Computed values

Cd2RaAs2 (No. 164) by r2SCAN+rVV10 → net moment per formula unit 0.00 μB
A15 Nb3Ge (Pm-3n) by LDA → net moment per formula unit 0.00 μB